r²SCAN shifted to the HSE06 gap predicts that hexagonal RbSc(SeO3)2 in P63mc, hexagonal has a RI (long-wavelength limit) of 1.76, an optical dielectric constant of 3.12, an index of refraction at 589 nm of 1.79, a double refraction at long wavelengths of 0.160, a double refraction for 589 nm light of 0.173 and an Abbe number of 40. r²SCAN+U+rVV10 shifted to the HSE06 gap predicts that trigonal Cd2MnI6 in P-31m, trigonal has a RI (long-wavelength limit) of 2.22, an optical dielectric constant of 4.91, an index of refraction at 589 nm of 2.32, a double refraction at long wavelengths of 0.042, a double refraction for 589 nm light of 0.050 and an Abbe number of 16. r²SCAN+rVV10 shifted to the HSE06 gap gives cubic Li3(NH3)12AsSe4 in I-43m, cubic a RI (long-wavelength limit) of 1.81, an optical dielectric constant of 3.26, an index of refraction at 589 nm of 1.87, an Abbe number of 16, an absorption threshold for vertical transitions at α = 1 μm⁻¹ of 3.49 eV and a theoretical offset of the absorption onset above the band gap of 0.44 eV. r²SCAN+rVV10 shifted to the HSE06 gap predicts that tetragonal Cs2PaI5Cl in I4mm, tetragonal has a RI (long-wavelength limit) of 1.84, an optical dielectric constant of 3.37, an index of refraction at 589 nm of 1.88, a double refraction at long wavelengths of 0.024, a double refraction for 589 nm light of 0.027 and an Abbe number of 30. r²SCAN+rVV10 shifted to the HSE06 gap gives monoclinic C4H5N2O3P in P21/c, monoclinic a RI (long-wavelength limit) of 1.68, an optical dielectric constant of 2.82, an index of refraction at 589 nm of 1.71, a double refraction at long wavelengths of 0.285, a double refraction for 589 nm light of 0.316 and an Abbe number of 32. r²SCAN shifted to the HSE06 gap predicts that Ce2N2Se in P63/mmc has a RI (long-wavelength limit) of 3.17, an optical dielectric constant of 10.0, an index of refraction at 589 nm of 4.39, a double refraction at long wavelengths of 0.104, a double refraction for 589 nm light of 0.089 and an absorption threshold for vertical transitions at α = 1 μm⁻¹ of 2.10 eV. r²SCAN+U shifted to the HSE06 gap predicts that rhombohedral MnTi2GeO6 in R3, rhombohedral has a RI (long-wavelength limit) of 2.46, an optical dielectric constant of 6.03, an index of refraction at 589 nm of 2.72, a double refraction at long wavelengths of 0.115, a double refraction for 589 nm light of 0.143 and an absorption threshold for vertical transitions at α = 1 μm⁻¹ of 2.60 eV. r²SCAN shifted to the HSE06 gap gives Ca7GeN6 in Pbcn a RI (long-wavelength limit) of 2.31, an optical dielectric constant of 5.33, an index of refraction at 589 nm of 2.44, a double refraction at long wavelengths of 0.014, a double refraction for 589 nm light of 0.022 and an Abbe number of 12. r²SCAN+U shifted to the HSE06 gap gives K2Mn3F8 in C2/m a RI (long-wavelength limit) of 1.42, an optical dielectric constant of 2.00, an index of refraction at 589 nm of 1.42, a double refraction at long wavelengths of 0.014, a double refraction for 589 nm light of 0.015 and an Abbe number of 76. r²SCAN+rVV10 shifted to the HSE06 gap predicts that CsHIF in Cm has a RI (long-wavelength limit) of 1.68, an optical dielectric constant of 2.84, an index of refraction at 589 nm of 1.71, a double refraction at long wavelengths of 0.086, a double refraction for 589 nm light of 0.092 and an Abbe number of 32. r²SCAN+rVV10 shifted to the HSE06 gap gives CsAcVS4 in P21/m a RI (long-wavelength limit) of 2.20, an optical dielectric constant of 4.85, an index of refraction at 589 nm of 2.48, a double refraction at long wavelengths of 0.214, a double refraction for 589 nm light of 0.769 and an absorption threshold for vertical transitions at α = 1 μm⁻¹ of 2.00 eV. r²SCAN+rVV10 shifted to the HSE06 gap gives C4H3N3 in Pc a RI (long-wavelength limit) of 1.77, an optical dielectric constant of 3.13, an index of refraction at 589 nm of 1.81, a double refraction at long wavelengths of 0.435, a double refraction for 589 nm light of 0.480 and an Abbe number of 27. r²SCAN shifted to the HSE06 gap gives K2CuH2F8 in P21/c a RI (long-wavelength limit) of 1.59, an optical dielectric constant of 2.53, an index of refraction at 589 nm of 1.66, a double refraction at long wavelengths of 0.060, a double refraction for 589 nm light of 0.060 and an absorption threshold for vertical transitions at α = 1 μm⁻¹ of 2.64 eV. r²SCAN+U shifted to the HSE06 gap predicts that monoclinic NaNiRuF6 in C2/m, monoclinic has a RI (long-wavelength limit) of 1.50, an optical dielectric constant of 2.26, an index of refraction at 589 nm of 1.53, a double refraction at long wavelengths of 0.039, a double refraction for 589 nm light of 0.058 and an absorption threshold for vertical transitions at α = 1 μm⁻¹ of 2.96 eV. r²SCAN+U shifted to the HSE06 gap gives rhombohedral Ra2LaWO6 in R-3m, rhombohedral a RI (long-wavelength limit) of 2.32, an optical dielectric constant of 5.38, an index of refraction at 589 nm of 2.09, a double refraction at long wavelengths of 0.086, a double refraction for 589 nm light of 0.012 and an absorption threshold for vertical transitions at α = 1 μm⁻¹ of 1.21 eV. r²SCAN+rVV10 shifted to the HSE06 gap predicts that monoclinic RbCdPdBr6 in C2, monoclinic has a RI (long-wavelength limit) of 2.06, an optical dielectric constant of 4.22, an index of refraction at 589 nm of 2.24, a double refraction at long wavelengths of 0.111, a double refraction for 589 nm light of 0.131 and an absorption threshold for vertical transitions at α = 1 μm⁻¹ of 1.67 eV.